orthorhombic As₂Se₃ (Pnma)
functional: PET-OMat-S+D3(BJ) (machine-learned potential)
volume of the unit cell (Z = 4): 473.2 Å³

monoclinic AgCu₂S₂O₁₀ (C2/m)
functional: PET-OMat-S (machine-learned potential)
volume of the unit cell (30 atoms): 409.0 Å³

2H beta-CuCNS
functional: PBEsol+D3
volume of the unit cell (Z = 2): 131.9 Å³
volume per atom: 16.49 Å³

cubic TiO₂ (Fm3̄m)
functional: PET-OMat-S (machine-learned potential)
volume of the unit cell: 113.2 Å³
number of atoms in the cell: 12
volume per atom: 9.430 Å³

monoclinic Ca₈PdGa₂ (C2/m)
functional: r2SCAN
volume of the unit cell: 664.6 Å³
number of formula units Z: 2
volume per atom: 30.21 Å³

orthorhombic Si₂GeSn (Pmm2)
functional: PBEsol
volume of the unit cell (4 atoms): 95.79 Å³

TmRu2Ge2 (I4/mmm)
functional: r2SCAN
volume of the unit cell: 173.2 Å³
number of atoms in the cell: 10

monoclinic In₃GaTeSeS₂ (Pm)
functional: optB88-vdW
volume of the unit cell (8 atoms): 214.8 Å³